1. ScTiZr6Cu4 (I4mm, no. 107): SOGGA volume of the conventional unit cell 433.2 Å³, number of atoms in the cell 24, volume per atom 18.05 Å³